Simulation summary

We ran DFT-r2SCAN on trigonal ZnSr2H6 in P-3m1, No. 164 and found that its mean atoms-in-molecules (AIM) charge on Sr is 1.47 e, its mean atoms-in-molecules (AIM) charge on Zn is 0.78 e and its mean atoms-in-molecules (AIM) charge on H is -0.62 e.
When Sr4As2N in I4/mmm is calculated with r2SCAN+rVV10, the mean atoms-in-molecules (AIM) charge on Sr is 1.40 e, the mean atoms-in-molecules (AIM) charge on As is -1.96 e and the mean atoms-in-molecules (AIM) charge on N is -1.68 e.
We ran DFT-r2SCAN on rhombohedral InTi2C in R3m, No. 160 and found that its mean atoms-in-molecules (AIM) charge on Ti is 1.46 e, its mean atoms-in-molecules (AIM) charge on In is -0.77 e and its mean atoms-in-molecules (AIM) charge on C is -2.14 e.
When C16H12Cu2HgI4N2S in C2/c is calculated with r2SCAN+rVV10, the mean atoms-in-molecules (AIM) charge on I is -0.38 e.
When tetragonal Ga2Ba4NaB8O18Br3 in P4_2nm, No. 102 is calculated with DFT-r2SCAN, the mean atoms-in-molecules (AIM) charge on Na is 0.90 e, the mean atoms-in-molecules (AIM) charge on Ba is 1.65 e, the mean atoms-in-molecules (AIM) charge on Ga is 1.98 e, the mean atoms-in-molecules (AIM) charge on B is 2.42 e, the mean atoms-in-molecules (AIM) charge on O is -1.58 e and the mean atoms-in-molecules (AIM) charge on Br is -0.77 e.
We ran r2SCAN+rVV10 on K2YGaI6 in R3 and found that its mean atoms-in-molecules (AIM) charge on K is 0.85 e, its mean atoms-in-molecules (AIM) charge on Y is 1.98 e, its mean atoms-in-molecules (AIM) charge on Ga is 0.59 e and its mean atoms-in-molecules (AIM) charge on I is -0.71 e.
We ran DFT-r2SCAN on monoclinic ZrPa2Ca3N6 in C2/m, No. 12 and found that its mean atoms-in-molecules (AIM) charge on Ca is 1.40 e, its mean atoms-in-molecules (AIM) charge on Pa is 2.34 e, its mean atoms-in-molecules (AIM) charge on Zr is 2.12 e and its mean atoms-in-molecules (AIM) charge on N is -1.83 e.
When triclinic C15H12ClN3O in P-1, No. 2 is calculated with r2SCAN+rVV10, the mean atoms-in-molecules (AIM) charge on C is 0.14 e, the mean atoms-in-molecules (AIM) charge on H is 0.08 e, the mean atoms-in-molecules (AIM) charge on O is -1.19 e, the mean atoms-in-molecules (AIM) charge on N is -0.52 e and the mean atoms-in-molecules (AIM) charge on Cl is -0.26 e.
When monoclinic MnBi3S6 in P2_1/m, No. 11 is calculated with DFT-r2SCAN, the mean atoms-in-molecules (AIM) charge on Bi is 1.33 e, the mean atoms-in-molecules (AIM) charge on Mn is 1.34 e and the mean atoms-in-molecules (AIM) charge on S is -0.89 e.
We ran r2SCAN+rVV10 on monoclinic Th2KRb3Se6 in C2/m, No. 12 and found that its mean atoms-in-molecules (AIM) charge on Rb is 0.80 e, its mean atoms-in-molecules (AIM) charge on K is 0.79 e, its mean atoms-in-molecules (AIM) charge on Th is 2.24 e and its mean atoms-in-molecules (AIM) charge on Se is -1.28 e.
We ran DFT-r2SCAN on monoclinic MnMg3Se4 in P2/c, No. 13 and found that its mean atoms-in-molecules (AIM) charge on Mg is 1.69 e, its mean atoms-in-molecules (AIM) charge on Mn is 1.22 e and its mean atoms-in-molecules (AIM) charge on Se is -1.57 e.
We ran DFT-r2SCAN on Ba14Rh3Ag6 in P3m1 and found that its mean atoms-in-molecules (AIM) charge on Ba is 1.00 e, its mean atoms-in-molecules (AIM) charge on Rh is -1.80 e and its mean atoms-in-molecules (AIM) charge on Ag is -1.42 e.